1. Sr2BN2Br [R-3m]: HSE06 theoretical bandgap 3.54 eV